Q: What does PBEsol+DMFT give for N5 Ta4 V1 (#187)?
A: The largest lasting moment of a d shell in the paramagnet is 0.043 μB, the largest instantaneous moment of a d shell is 1.685 μB and the mass enhancement of the quasiparticles is 1.129.

Task: estimate the r2SCAN+rVV10 result for C₅H₂N₄ (#29).
Answer: formation energy 0.3 eV per atom

Task: estimate the r2SCAN with HSE06 band edges result for Tm_{Ir} in iridium trifluoride (IrF₃) (#167) (optimal growth conditions for forming the defect).
Answer: formation energy with Fermi level at valence band top (charge 0) 0.81 eV

Task: estimate the DFT (r2SCAN) result for Al3 Ga1 Sr1 Y1 (#160).
Answer: volume 21 Å³ per atom

Q: What does PET-OMat-S (machine-learned potential) give for BeAg2SnTe4 (I-42m)?
A: The lowest optical phonon at the zone centre (negative if imaginary) is 42.86 cm⁻¹, the mean lattice thermal conductivity at 300 K is 2.099 W/(m K), the lattice thermal conductivity across the c axis at 300 K is 2.239 W/(m K), the lattice thermal conductivity along the c axis at 300 K is 1.818 W/(m K) and the mean lattice thermal conductivity at 300 K with a single isotope of each element is 2.115 W/(m K).

Task: estimate the DFT (r2SCAN) result for K2CdSiO4 (Pca21).
Answer: electron density of states mass 0.48 m_e, effective density of conduction states at 300 K 8.3e+18 per cm³, distance to the next conduction band 0.53 eV, hole mass 16 m_e, hole density of states mass 12 m_e and effective density of valence states at 300 K 1.1e+21 per cm³

Task: estimate the r2SCAN shifted to the HSE06 gap result for Be2 Mg1 Se3 (#9).
Answer: refractive index at long wavelengths 2.27, electronic permittivity 5.15, refractive index at 589 nm 2.35, birefringence at long wavelengths 0.009, birefringence at 589 nm 0.011 and Abbe number 22

Q: What does r2SCAN+rVV10 give for a (21-30)-oriented surface of Bi3 Cu1 Ti2 Zr3 (#193)?
A: The work function is 4.1 eV.